Calculated properties

1. BaCoTeO$_{6}$ [P312, trigonal], start: r²SCAN: spin-polarised G₀W₀@r2SCAN (with r2SCAN+U's spin-orbit coupling added) spin–orbit-corrected G₀W₀(r²SCAN) bandgap 2.00 eV, CBM spin splitting (G0W0+SOC, r²SCAN starting point) 0.00 eV, E(lowest empty d) − E$_{CBM}$ (G₀W₀/r²SCAN + SOC) 0.00 eV